| Crystal | Symmetry | Method | λ⟨ω²⟩ (r2SCAN, with any SOC correction) [meV²] | α²F-weighted log-average phonon energy from r2SCAN, including any correction for SOC [meV] |
|---|---|---|---|---|
| LuPtIn | P6̄2m, #189 | Eliashberg theory (on r2SCAN's linear response, with PBEsol's spin-orbit correction) | 71 | 9.8 |
| Nb6Mo5Ru | Immm | r²SCAN | 168 | 21.9 |